First-principles data

Compound; Space group; Functional; Electron density of states mass [m_e]; Effective density of conduction states at 300 K [per cm³]; Distance to the next conduction band [eV]; Hole mass [m_e]; Hole density of states mass [m_e]; Effective density of valence states at 300 K [per cm³]
C₆H₁₂BO₄N₂Br; P1, no. 1; r2SCAN+rVV10; 4.5; 2.4e+20; 0.16; 38; 24; 3e+21
Sc2(SeO3)2(SeO4); P21/c; r²SCAN; 6.1; 3.8e+20; 0.00; 5.7; 7.3; 5e+20
Mg(ClO₂)₂·6H₂O; P4₂/nmc, no. 137; r2SCAN+rVV10; 2.3; 8.7e+19; 0.00; 36; 30; 4e+21
AcIPd; R3̄m, no. 166; r2SCAN+rVV10; 3.0; 1.3e+20; 0.48; 0.72; 4.9; 2.7e+20
AcFr₂I₆Na; Fm3̄m, no. 225; r2SCAN+rVV10; 0.58; 1.1e+19; 0.01; 1.5; 6.0; 3.6e+20
Cs₂I₆LiSc; P3̄m1, no. 164; r2SCAN+rVV10; 2.4; 9.2e+19; 0.07; 1.0; 0.99; 2.5e+19
BiLaO₃; P2₁/m, no. 11; r²SCAN; 2.5; 9.8e+19; 0.26; 3.5; 5.8; 3.5e+20
ErS₈Tl₄Y₃; R3̄m, no. 166; r2SCAN+rVV10; 1.7; 5.6e+19; 0.00; 0.36; 0.41; 6.5e+18